Calculated properties

## NaBaAgSnTe2S2 (No. 5)
PBEsol results
volume: 28.5 Å³/atom

## Mg15Cu (No. 187)
r2SCAN results
volume: 21.5 Å³/atom